crystal	space group	theory	remark	result
Hf₄TiSSe₉	No. 156	r2SCAN+D3(BJ)-ATM	-	cell volume V (15 atoms) 367.6 Å³
Zn-Al compound Zn₄Al	No. 166	r2SCAN meta-GGA	-	cell volume V (hexagonal axes) 220.6 Å³; number of formula units Z 3; volume per atom 14.70 Å³
Mn-Ga compound Mn₂Ga	No. 139	r2SCAN meta-GGA	-	cell volume V 87.06 Å³; number of formula units Z 2
Be₂In₄SiGeN₈	No. 38	HSE06 hybrid DFT	-	cell volume V 379.5 Å³; number of formula units Z 2
TiTaMoB₆ (titanium tantalum molybdenum boride)	No. 160	r2SCAN meta-GGA	-	cell volume V (hexagonal axes) 237.1 Å³; number of atoms in the cell 27
LiSrScF6	P21/c	r2SCAN meta-GGA	-	cell volume V (Z = 4) 486.7 Å³; volume per atom 13.52 Å³
Nb-Cu compound Nb₂Cu	No. 69	GGA-PBEsol	-	cell volume V (Z = 4) 186.0 Å³; volume per atom 15.50 Å³
Y-Lu-Zn-In compound YLuZnIn	No. 139	r2SCAN+rVV10+SOC	-	cell volume V (16 atoms) 370.6 Å³
Fe2P-type Pt2Ge	P-62m	PET-OMat-S (machine-learned potential)	-	cell volume V 143.1 Å³; number of atoms in the cell 9; volume per atom 15.90 Å³
CsAuCl₄ (cesium gold chloride)	No. 15	PET-OMAD-S+D3(BJ) (machine-learned potential)	-	cell volume V 690.5 Å³; number of formula units Z 4
CaRhH₆ (calcium rhodium hydride)	No. 166	GGA-PBEsol	-	cell volume V (hexagonal axes) 194.9 Å³; number of atoms in the cell 24
rock salt ThSe	-	r2SCAN+rVV10	-	cell volume V 207.7 Å³; number of formula units Z 4; volume per atom 25.96 Å³
Ba₃AsI₃	No. 11	r2SCAN+rVV10	-	cell volume V 641.2 Å³; number of atoms in the cell 14
Ti4GaSi	I422	HSE06 hybrid DFT	-	cell volume V 190.1 Å³; number of atoms in the cell 12
Au-Pd-Zn compound AuPdZn₂	No. 225	GGA-PBE	-	cell volume V (16 atoms) 244.0 Å³
BaZrGe₂ (barium zirconium germanide)	No. 31	MACE-MPA-0 (machine-learned potential)	-	cell volume V 198.4 Å³; number of formula units Z 2; volume per atom 24.79 Å³
Au₁₂In₃Sb (gold indium antimonide)	No. 42	PET-OMat-S (machine-learned potential)	-	cell volume V 1226 Å³; number of formula units Z 4
Ca-La-Pb compound CaLaPb₆	No. 225	PET-OMAD-S (machine-learned potential)	-	cell volume V 937.1 Å³; number of formula units Z 4
KAgGeCl₆	No. 216	LDA+SOC	-	cell volume V (Z = 4) 783.3 Å³
Ta-Rh-Zn compound TaRhZn₂	No. 35	PET-MAD-S 1.6 (machine-learned potential)	doubtful: it relaxed to a cell whose proportions differ from the given one's by over 8%	cell volume V 118.2 Å³; number of formula units Z 2
RbBSe3	P21/c	PET-OMat-S (machine-learned potential)	-	cell volume V 582.1 Å³; number of atoms in the cell 20
Si₄C₃Ge	No. 25	HSE06 hybrid DFT	-	cell volume V (8 atoms) 98.50 Å³
Nb2Co4Al3	P-3m1	SevenNet-l3i5 (machine-learned potential)	-	cell volume V (9 atoms) 121.1 Å³
PtVO4	I41md	r2SCAN+U	-	cell volume V (Z = 4) 248.6 Å³